Calculated properties

Within MACE-MPA-0 (machine-learned potential), Al4CdMgO8 (F-43m) is found to have a cell volume V of 576.3 Å³, a number of formula units Z of 4 and a volume per atom of 10.29 Å³.

Within r2SCAN, FeCuGa (Cmcm) is found to have a cell volume V (Z = 4) of 152.0 Å³.

Within vdW-DF-cx, Sn2Ge (Fm-3m) is found to have a cell volume V (Z = 4) of 337.5 Å³.

Within LDA, C49-titanium disilicide is found to have a cell volume V of 164.1 Å³, a number of atoms in the cell of 12 and a volume per atom of 13.68 Å³.

Within PBEsol, D023 hafnium trialuminide (I4/mmm) is found to have a cell volume V (16 atoms) of 268.5 Å³.

Within r2SCAN+U+rVV10, Fe2SrNaCl8 (C2/m) is found to have a cell volume V (24 atoms) of 655.7 Å³.

Pb2SSe (P4/mmm) was studied in revPBE, where its cell volume V equals 118.7 Å³, its number of formula units Z equals 1 and its volume per atom equals 29.66 Å³.

ceria (CeO2) (P4_2/mnm) was studied in PBEsol, where its cell volume V (6 atoms) equals 93.24 Å³ and its volume per atom equals 15.54 Å³.

Within r2SCAN, Ag2ZnS4C4N4 (C2/c) is found to have a cell volume V of 1214 Å³, a number of atoms in the cell of 60 and a volume per atom of 20.23 Å³.

AlInPt (R-3m) was studied in PBEsol, where its cell volume V (hexagonal axes, 18 atoms) equals 347.6 Å³.

Within MACE-MPA-0 (machine-learned potential), Zn2CdBeS4 (R3m) is found to have a cell volume V (hexagonal axes, 24 atoms) of 482.8 Å³ and a volume per atom of 20.12 Å³.

Within EAM (force field), Ni3Pt (Cmmm) is found to have a cell volume V (Z = 2) of 91.90 Å³.

Within r2SCAN, GaPO4 (P6222) is found to have a cell volume V (Z = 3) of 271.1 Å³.

LaPtP (P-6m2) was studied in r2SCAN, where its cell volume V equals 63.66 Å³ and its number of formula units Z equals 1.

Within PBEsol, HfNb3N4 (R-3m) is found to have a cell volume V (hexagonal axes) of 256.6 Å³ and a number of atoms in the cell of 24.

Within r2SCAN+D3(BJ), Nb5Te2 (I4/mmm) is found to have a cell volume V of 291.1 Å³ and a number of atoms in the cell of 14.